Computed values

HSE06+SOC predicts that valence-band holes in defect chalcopyrite cadmium gallium sulfide has a Seebeck coefficient at 600 K (doping 1e+18 per cm³) of 751 μV/K, a Seebeck coefficient at 600 K (doping 1e+19 per cm³) of 553 μV/K, a Seebeck coefficient at 600 K (doping 1e+20 per cm³) of 356 μV/K and a Seebeck coefficient at 600 K (doping 1e+21 per cm³) of 171 μV/K.
r²SCAN predicts that ilmenite silver metaantimonate [R-3] has a field gradient Vzz (O) of -9.00 ×10²¹ V/m², a field gradient's asymmetry (O) of 0.75, a quadrupole coupling size (O) of 5.57 MHz and a highest NQR line (O) of 1.54 MHz.